* CaMnWO₆ (P312, trigonal): HSE06 (remark: another spin order may be lower) net magnetic moment 3.00 μB per formula unit
* Sc2AsSe (R-3m): PBEsol net magnetic moment per formula unit 0.00 μB
* MnFeIn₄O₈ (F-43m, cubic): AM05 (remark: not the ground state) magnetic moment per formula unit 9.16 μB
* Sr₄MnO₅ (P3m1, trigonal): r2SCAN+U net moment per formula unit 0.00 μB
* fluorite-type CrO₂: rSCAN (remark: another spin order may be lower) total magnetic moment 2.00 μB per formula unit
* Rb₄AgCl₆ (P4/mnc, tetragonal): r2SCAN+rVV10 magnetic moment 0.00 μB per formula unit
* La₂Fe₂Al (Cmmm, orthorhombic): r2SCAN net moment 0.00 μB per formula unit
* Ce₃Cu₄Si₄ (Immm, orthorhombic): r2SCAN (remark: the magnetic order is undecided) net moment 0.00 μB/formula unit